First-principles data

a-Si0.894C0.106:H (34 at.% H, 2.000 g/cc) by r2SCAN+rVV10 (remark: a learned potential made the glass) → E-modulus 76.3 GPa, mean coordination number (MCN) 3.99, mean bond distance 2.313 Å, formation energy relative to the pure elements 0.127 eV/atom, P 1.8 GPa